When Ni3Pt5P3 (I41md) is calculated with DFT-r2SCAN, the magnetization M is 0.0 μB per atom.

We ran DFT-r2SCAN on WCo3 (Pmmn) and found that its magnetization M is 0.0 μB per atom.

When PbMoF6 (P312) is calculated with DFT (LDA), the magnetization M is 0.2 μB per atom.

When MoFe2ZnN (P4/mmm, no. 123) is calculated with DFT-r2SCAN, the magnetization M is 0.0 μB per atom.

When AlSi (F-43m, no. 216) is calculated with DFT-r2SCAN, the magnetization M is 0.0 μB per atom.

We ran r²SCAN+U on Mg4Mn5Te3O18 (C2/c) and found that its magnetization M is 0.0 μB per atom.

We ran DFT-r2SCAN on SrFe4Sn6 (Fmm2, no. 42) and found that its magnetization M is 0.9 μB per atom.

We ran DFT-r2SCAN on Ni3Pt2Cu3 (Pmmm, no. 47) and found that its magnetization M is 0.3 μB per atom.

We ran BLYP on L10 TiAl and found that its magnetization M is 0.0 μB per atom.

When ErCoO3 (Pnma, no. 62) is calculated with r²SCAN+rVV10 (remark: 4f moments left out), the magnetization M is 0.0 μB per atom.

We ran DFT-r2SCAN on La4Ti2SnO12 (R-3) and found that its magnetization M is 0.0 μB per atom.

When Ce2AsCl2I (P4mm, no. 99) (uniaxial strain ε = +2% along [001]) is calculated with DFT-PBEsol, the magnetization M is 0.3 μB per atom.

We ran DFT-r2SCAN on PdSnF6 (R-3, no. 148) and found that its magnetization M is 0.0 μB per atom.

We ran r²SCAN+U on Ca2NiF6 (P42/mnm) and found that its magnetization M is 0.2 μB per atom.

When La3ScO (Pm-3m, no. 221) is calculated with r²SCAN+rVV10, the magnetization M is 0.0 μB per atom.

When CrPd2 (P21/m, no. 11) (biaxial ε∥ = +2.4%, (001) plane) is calculated with DFT-PBEsol, the magnetization M is 0.0 μB per atom.